Calculated properties

compound & symmetry & functional & remark & result \\
\hline
monoclinic AlGaHgTe$_{2}$Se$_{2}$ & C2 & r²SCAN+rVV10 & - & distance to the convex hull 43 meV per atom; cohesive energy E$_{c}$ 3.10 eV atom⁻¹; density 5.85 g/cc; ΔE$_{f}$ with SOC -0.542 eV atom⁻¹ \\
monoclinic RbCsSiO$_{2}$S & C2/m & r²SCAN+rVV10 & - & distance to the convex hull 72 meV per atom; cohesive energy E$_{c}$ 4.67 eV atom⁻¹; density 3.55 g/cc \\
monoclinic PmTlSiS$_{4}$ & P2$_{1}$/m & r²SCAN+rVV10 & 4f levels left out & distance to the convex hull 0.0 meV per atom; density 4.88 g/cc; ΔE$_{f}$ with SOC -1.350 eV atom⁻¹ \\
tetragonal TlFeP$_{2}$O$_{8}$ & I$\bar{4}$m2 & r²SCAN+U & - & distance to the convex hull 92 meV per atom; density 5.70 g/cc; ΔE$_{f}$ with SOC -1.928 eV atom⁻¹ \\
monoclinic Li$_{3}$MnP$_{2}$O$_{8}$ & C2/c & r²SCAN+U & - & distance to the convex hull 19 meV per atom; density 3.18 g/cc \\
RbGaSn2F8 & P-1 & r²SCAN+rVV10 & - & distance to the convex hull 19 meV per atom; cohesive energy E$_{c}$ 4.23 eV atom⁻¹; density 4.74 g/cc; ΔE$_{f}$ with SOC -2.733 eV atom⁻¹ \\
monoclinic Ni$_{2}$LiP$_{3}$O$_{10}$ & P2$_{1}$/m & r²SCAN+U & - & distance to the convex hull 0.0 meV per atom; density 3.69 g/cc \\
alpha-Li$_{4}$ZnP$_{2}$O$_{8}$ & - & r²SCAN & - & distance to the convex hull 3 meV per atom; cohesive energy E$_{c}$ 4.95 eV atom⁻¹; density 2.91 g/cc \\
monoclinic Pu$_{2}$ScK$_{3}$S$_{6}$ & C2/m & r²SCAN+rVV10 & - & distance to the convex hull 11 meV per atom; cohesive energy E$_{c}$ 4.73 eV atom⁻¹; density 4.58 g/cc; ΔE$_{f}$ with SOC -1.978 eV atom⁻¹ \\
monoclinic CdSrLi$_{2}$Cl$_{6}$ & C2/c & r²SCAN+rVV10 & - & distance to the convex hull 63 meV per atom; cohesive energy E$_{c}$ 3.53 eV atom⁻¹; density 2.85 g/cc \\
Ra3SrBi2O9 & P-3m1 & r²SCAN & - & distance to the convex hull 0.0 meV per atom; cohesive energy E$_{c}$ 4.56 eV atom⁻¹; density 8.60 g/cc; ΔE$_{f}$ with SOC -2.077 eV atom⁻¹ \\
monoclinic AlCuBr$_{2}$Cl$_{2}$ & C2 & r²SCAN+rVV10 & - & distance to the convex hull 26 meV per atom; cohesive energy E$_{c}$ 3.44 eV atom⁻¹; density 3.46 g/cc \\